## Hf5FeZn4 (P4/mmm)
r2SCAN results
abs(m$_{spin}$) on Fe (SOC): 1.63 μ_B
net spin magnetic moment including spin–orbit interaction: 0.57 μB per formula unit

## CoRh$_{2}$Pt$_{6}$ (C2/m, #12)
r2SCAN results
abs(m$_{spin}$) on Co (SOC): 2.28 μ_B
abs(m$_{spin}$) on Rh (SOC): 0.89 μ_B
abs(m$_{spin}$) on Pt (SOC): 0.22 μ_B

## ScPuCl$_{6}$ (C2/m, #12)
r²SCAN+rVV10 results
abs(m$_{spin}$) on Pu (SOC): 4.52 μ_B
net spin magnetic moment including spin–orbit interaction: 4.85 μB per formula unit

## LiPa$_{4}$O$_{10}$ (I4/m, #87)
r2SCAN results
abs(m$_{spin}$) on Pa (SOC): 0.10 μ_B
net spin magnetic moment including spin–orbit interaction: 0.49 μB per formula unit

## Na3Np3HfS8 (R-3m)
r2SCAN results
abs(m$_{spin}$) on Np (SOC): 3.48 μ_B
net spin magnetic moment including spin–orbit interaction: 11.60 μB per formula unit

## Cs$_{2}$NaCmAt$_{6}$ (Fm$\bar{3}$m, #225)
r²SCAN+rVV10 results
Cm spin moment magnitude (with SOC): 6.67 μ_B

## TlCeBr6 (R-3)
r²SCAN+rVV10 results
abs(m$_{spin}$) on Tl (SOC): 0.18 μ_B
abs(m$_{spin}$) on Ce (SOC): 0.34 μ_B
net spin magnetic moment including spin–orbit interaction: 0.95 μB per formula unit

## CrIr$_{2}$Al$_{8}$ (Immm, #71)
r2SCAN results
abs(m$_{spin}$) on Cr (SOC): 1.38 μ_B

## V$_{2}$Pt$_{9}$Ag (P4/mmm, #123)
r2SCAN results
abs(m$_{spin}$) on V (SOC): 1.26 μ_B

## LiGdPtSn (F$\bar{4}$3m, #216)
r2SCAN results
abs(m$_{spin}$) on Gd (SOC): 7.05 μ_B

## FeNiSb$_{4}$ (P2/m, #10)
r2SCAN results
abs(m$_{spin}$) on Fe (SOC): 1.45 μ_B

## PuRu$_{2}$Si$_{2}$ (I4/mmm, #139)
r2SCAN results
abs(m$_{spin}$) on Pu (SOC): 4.59 μ_B

## Cs$_{2}$TcI$_{4}$Br$_{2}$ (C2/m, #12)
r²SCAN+rVV10 results
abs(m$_{spin}$) on Tc (SOC): 2.19 μ_B

## VWCo$_{6}$ (P$\bar{6}$m2, #187)
r2SCAN results
abs(m$_{spin}$) on V (SOC): 0.99 μ_B
abs(m$_{spin}$) on W (SOC): 0.30 μ_B
abs(m$_{spin}$) on Co (SOC): 0.82 μ_B
net spin magnetic moment including spin–orbit interaction: 2.90 μB per formula unit

## Li3Y3USe8 (R-3m)
r²SCAN+rVV10 results
abs(m$_{spin}$) on U (SOC): 1.84 μ_B

## Na$_{3}$CeNp$_{2}$Se$_{6}$ (C2/m, #12)
r²SCAN+rVV10 results
abs(m$_{spin}$) on Ce (SOC): 1.04 μ_B
abs(m$_{spin}$) on Np (SOC): 3.59 μ_B
net spin magnetic moment including spin–orbit interaction: 8.75 μB per formula unit

## SrEuAmNbO$_{6}$ (P$\bar{1}$, #2)
r2SCAN results
abs(m$_{spin}$) on Eu (SOC): 6.52 μ_B
abs(m$_{spin}$) on Am (SOC): 5.27 μ_B
net spin magnetic moment including spin–orbit interaction: 12.80 μB per formula unit

## UO(AsO$_{4}$) (C2/c, #15)
r²SCAN+U results
abs(m$_{spin}$) on U (SOC): 0.83 μ_B

## CsLiPuSe$_{3}$ (Cmcm, #63)
r²SCAN+rVV10 results
abs(m$_{spin}$) on Pu (SOC): 3.98 μ_B

## TiTa$_{3}$Fe$_{4}$ (P4/mmm, #123)
r2SCAN results
abs(m$_{spin}$) on Ti (SOC): 0.68 μ_B
abs(m$_{spin}$) on Ta (SOC): 0.32 μ_B
net spin magnetic moment including spin–orbit interaction: 3.14 μB per formula unit

## Ni$_{2}$ZrTe$_{3}$ (C2/m, #12)
r2SCAN results
abs(m$_{spin}$) on Ni (SOC): 0.51 μ_B

## AuTiS2 (P63/mmc)
r2SCAN results
abs(m$_{spin}$) on Ti (SOC): 0.66 μ_B

## PuZn$_{2}$P$_{2}$ (P$\bar{3}$m1, #164)
r2SCAN results
abs(m$_{spin}$) on Pu (SOC): 4.88 μ_B
net spin magnetic moment including spin–orbit interaction: 5.76 μB per formula unit

## Rb$_{3}$U$_{2}$NpO$_{9}$ (P$\bar{3}$m1, #164)
r2SCAN results
abs(m$_{spin}$) on U (SOC): 0.83 μ_B
abs(m$_{spin}$) on Np (SOC): 1.68 μ_B